Calculated properties

Crystal	Symmetry	Theory	Result
monoclinic NiNb2As	No. 11	SevenNet-0 (machine-learned potential)	volume of the unit cell 124.4 Å³; number of formula units Z 2; volume per atom 15.55 Å³
K4EuSi3O9	Ama2	DFT (r2SCAN)	unit cell volume 1040 Å³; number of formula units Z 4